First-principles data

Formula & Symmetry & Functional & Result \\
\hline
scheelite-type CaMoO4 & I41/a & WC & cell volume 305.2 Å³; number of formula units Z 4 \\
Ta4VNi & Amm2 & PET-OMat-S (machine-learned potential) & unit cell volume (12 atoms) 195.0 Å³ \\
LiNbO$_2$ (lithium niobite) & No. 187 & GGA-PBE & cell volume (Z = 4) 165.1 Å³ \\
Sr$_2$ZrTi(BO$_3$)$_4$ & No. 2 & r²SCAN & cell volume V (40 atoms) 469.6 Å³ \\
LiYS$_2$ & No. 141 & HSEsol+SOC & unit-cell volume 318.5 Å³; number of atoms in the cell 16; volume per atom 19.91 Å³ \\
ZrW3Si4 & Pmm2 & GGA-PBEsol & conventional cell volume (8 atoms) 122.4 Å³ \\
Pd$_3$Rh & No. 221 & PBEsol+SOC & volume of the unit cell (Z = 1) 57.00 Å³ \\
Ta$_2$Nb$_3$W & No. 8 & r²SCAN & volume of the unit cell (12 atoms) 211.4 Å³; volume per atom 17.62 Å³ \\
Nb$_2$Pd$_3$ & No. 71 & r2SCAN+SOC & unit-cell volume 158.5 Å³; number of atoms in the cell 10; volume per atom 15.85 Å³ \\
Ta6InSn & Pm-3 & r²SCAN & volume of the unit cell (Z = 1) 148.7 Å³; volume per atom 18.59 Å³ \\
Mg$_3$MoO$_6$ & No. 12 & PET-OMAD-S (machine-learned potential) & unit-cell volume (20 atoms) 211.8 Å³ \\
Mg$_4$TeS$_3$ & No. 187 & r2SCAN+rVV10 & cell volume V 156.9 Å³; number of formula units Z 1; volume per atom 19.61 Å³ \\
PtIn$_2$ & No. 140 & GGA-PBE & volume of the conventional unit cell (12 atoms) 253.8 Å³ \\
Pd$_4$Ag$_2$Au & No. 5 & GGA-PBEsol & unit cell volume (Z = 4) 431.6 Å³ \\
Sc$_2$ZrPdCu$_2$Al$_3$ & No. 38 & vdW-DF3-opt2 & unit cell volume 302.6 Å³; number of formula units Z 2 \\
ReSSe & No. 186 & optB88-vdW & cell volume V (Z = 2) 117.1 Å³ \\
CaIn$_4$P$_4$ & No. 164 & r²SCAN & conventional cell volume 227.9 Å³; number of formula units Z 1 \\
fluorite-type PtSn2 & Fm-3m & GGA-PBEsol & unit cell volume 267.6 Å³; number of atoms in the cell 12 \\
Pt3Si3BC & Amm2 & GGA-PBE & cell volume 292.8 Å³; number of atoms in the cell 16; volume per atom 18.30 Å³ \\
Au6HgSn & R-3m & SevenNet-l3i5 (machine-learned potential) & volume of the unit cell (hexagonal axes) 467.4 Å³; number of formula units Z 3 \\
C$_8$H$_{12}$CdN$_6$S$_4$ & No. 14 & r2SCAN+rVV10 & unit cell volume (62 atoms) 736.6 Å³ \\
LiClO2 & P42/ncm & r2SCAN+rVV10 & unit cell volume (16 atoms) 218.6 Å³ \\
SrTl2P2 & P63/mmc & r²SCAN & cell volume (10 atoms) 279.1 Å³ \\
NaCu$_3$O$_2$ & No. 166 & SevenNet-0 (machine-learned potential) & conventional cell volume (hexagonal axes) 264.3 Å³; number of atoms in the cell 18 \\